AgAuZn (No. 187) by r2SCAN => density of states at the Fermi energy 0.27 per eV per atom
Al3IrLa (No. 107) by r2SCAN => density of states at the Fermi energy 0.56 per eV per atom
GeNbS3 (No. 62) by r2SCAN+rVV10 => density of states at the Fermi energy 0.40 per eV per atom
Ag4Bi3InS8 (No. 166) by r2SCAN => density of states at the Fermi energy 0.041 per eV per atom
In3Mg4 (No. 176) by r2SCAN => density of states at the Fermi energy 0.42 per eV per atom
Cu3Ga5La2 (No. 115) by r2SCAN => density of states at the Fermi energy 0.39 per eV per atom
YRh2Sb (P21/m) by r2SCAN => density of states at the Fermi energy 0.45 per eV per atom
Mn4Ni15Zn (No. 123) by r2SCAN => density of states at the Fermi energy 0.51 per eV per atom
Co5Ga6Mn (No. 71) by r2SCAN => density of states at the Fermi energy 0.31 per eV per atom
PtCu5Au2 (I4/mmm) by r2SCAN => density of states at the Fermi energy 0.27 per eV per atom
Al9Y3Zn2 (No. 71) by r2SCAN => density of states at the Fermi energy 0.27 per eV per atom
La4Mg (R-3m) by r2SCAN => density of states at the Fermi energy 1.48 per eV per atom
InSe4Ta2 (No. 44) by r2SCAN+rVV10 => density of states at the Fermi energy 0.37 per eV per atom
Cr5P3Ti (No. 11) by r2SCAN => density of states at the Fermi energy 0.46 per eV per atom
Li4MnNp3Se8 (R-3m) by r2SCAN => density of states at the Fermi energy 0.17 per eV per atom
Ge3Ho3Ru2 (No. 63) by r2SCAN => density of states at the Fermi energy 0.37 per eV per atom
iron monoaluminide (FeAl) (No. 74) by r2SCAN => density of states at the Fermi energy 0.41 per eV per atom
La2Pd3Zn (No. 69) by r2SCAN => density of states at the Fermi energy 0.66 per eV per atom
BiHfNb (No. 12) by r2SCAN => density of states at the Fermi energy 0.70 per eV per atom
Au2Ga3Mg4 (No. 2) by r2SCAN => density of states at the Fermi energy 0.28 per eV per atom
Co2Ga2La2N (No. 12) by r2SCAN => density of states at the Fermi energy 0.34 per eV per atom
Ni2PdPt6 (No. 12) by r2SCAN => density of states at the Fermi energy 0.77 per eV per atom
La5OP4 (No. 79) by r2SCAN+rVV10 => density of states at the Fermi energy 0.23 per eV per atom
Mg6PdRh5 (No. 65) by r2SCAN => density of states at the Fermi energy 0.45 per eV per atom